Simulation summary

Within r2SCAN meta-GGA, SrAu2 (I41/amd) is found to have a ΔHf of -0.8 eV/atom.
Within SG4, Ag3Cu (P63/mmc) is found to have a ΔHf of 0.1 eV/atom.
delta-AuSn was studied in PET-OMat-S (machine-learned potential), where its ΔHf equals -0.2 eV/atom. Experimentally, it has a formation enthalpy of -31 kJ/mol, or -0.16 eV/atom (nickel arsenide structure).
Within r2SCAN meta-GGA, Hf3Ni2P4Pd2 (No. 6) is found to have a ΔHf of -1.0 eV/atom.